Calculated properties

LDA run on MoS2SnTe2 [P-6m2] finished: conventional cell volume (Z = 1) = 132.2 Å³
r²SCAN run on AuInN2Ti4 [P-6m2] finished: cell volume V = 110.7 Å³, number of formula units Z = 1
MACE-MPA-0 (machine-learned potential) run on Ba3FeO9Sn2 [P-3m1] finished: volume of the conventional unit cell = 214.1 Å³, number of atoms in the cell = 15
GGA-PBEsol run on Ta4AlGa [I422] finished: cell volume V = 199.7 Å³, number of formula units Z = 2, volume per atom = 16.64 Å³
PET-MAD-S 1.6 (machine-learned potential) run on AlCuSSe [Ama2] finished: unit cell volume = 638.3 Å³, number of atoms in the cell = 32
r2SCAN+rVV10 run on Sb2TeCl [R-3m] finished: cell volume V (hexagonal axes, Z = 6) = 777.4 Å³, volume per atom = 32.39 Å³
HSE run on AlB2InSb4 [I-42m] finished: cell volume V = 390.4 Å³, number of atoms in the cell = 16
r²SCAN run on Ag2CdGeS3Te [P1] finished: volume of the unit cell (8 atoms) = 200.2 Å³
r²SCAN run on Al2BaC2 [P-3m1] finished: cell volume (Z = 1) = 76.45 Å³
PET-OMat-S (machine-learned potential) run on Mg2S4SeZn3 [R3m] finished: volume of the unit cell (hexagonal axes) = 660.9 Å³, number of formula units Z = 3
SevenNet-0 (machine-learned potential) run on O8TiV3 [Pmmm] finished: conventional cell volume = 125.0 Å³, number of formula units Z = 1
GGA-PBEsol run on CoFe3MnPd [P3m1] finished: volume of the conventional unit cell (Z = 1) = 71.54 Å³
vdW-DF run on Pt4Sc3Zn2 [C2/m] finished: volume of the conventional unit cell = 325.0 Å³, number of atoms in the cell = 18
PET-MAD-S 1.6+D3(BJ) (machine-learned potential) run on GeS2Se2Sn [Pm] finished: cell volume = 136.5 Å³, number of atoms in the cell = 6
r²SCAN run on B4HfTi [Immm] finished: volume of the unit cell = 111.1 Å³, number of formula units Z = 2, volume per atom = 9.260 Å³
BEEF-vdW run on LiBeAs [P63mc] finished: conventional cell volume (Z = 2) = 81.20 Å³
r²SCAN run on trigonal Te [P3121] finished: unit cell volume (3 atoms) = 107.9 Å³
OFR2 run on Au3BaSi [R3m] finished: conventional cell volume (hexagonal axes, Z = 3) = 341.4 Å³, volume per atom = 22.76 Å³
r²SCAN run on AlZr3 [P63/mmc] finished: cell volume = 168.6 Å³, number of atoms in the cell = 8
r²SCAN run on IrMn8Mo3 [P3m1] finished: volume of the unit cell (Z = 1) = 158.2 Å³
MACE-MPA-0 (machine-learned potential) run on CaO2SZr [P4/mmm] finished: cell volume (5 atoms) = 88.55 Å³
r²SCAN run on AsMoSi [P4/nmm] finished: volume of the conventional unit cell = 92.24 Å³, number of atoms in the cell = 6
HSE run on C2SeSn4Te [P-6m2] finished: volume of the unit cell = 159.7 Å³, number of formula units Z = 1, volume per atom = 19.96 Å³
r2SCAN+rVV10 run on Rh2Sn2Sr [Fmmm] finished: cell volume V (20 atoms) = 447.3 Å³
GGA-PBEsol run on La3Ni2O6 [I4/mmm] finished: volume of the conventional unit cell (22 atoms) = 294.0 Å³
GGA-PBEsol run on NbCo4Ge3 [I4/mmm] finished: unit cell volume = 195.9 Å³, number of atoms in the cell = 16, volume per atom = 12.25 Å³
GGA-PBEsol run on B2 HfRh finished: conventional cell volume (Z = 1) = 33.75 Å³, volume per atom = 16.88 Å³
r2SCAN+U run on Cr5F30HgSc5 [Amm2] finished: unit-cell volume = 1241 Å³, number of formula units Z = 2
optB88-vdW run on IrRu2 [P-6m2] finished: volume of the conventional unit cell = 84.52 Å³, number of atoms in the cell = 6
r²SCAN run on orthorhombic MgN2Sn finished: volume of the unit cell (Z = 4) = 222.6 Å³, volume per atom = 13.91 Å³
PET-OMat-S+D3(BJ) (machine-learned potential) run on HfPtS4 [C2/m] finished: unit cell volume = 240.5 Å³, number of formula units Z = 2, volume per atom = 20.04 Å³
GGA-PBEsol run on Cu4Si4Y3 [Immm] finished: unit cell volume = 359.2 Å³, number of atoms in the cell = 22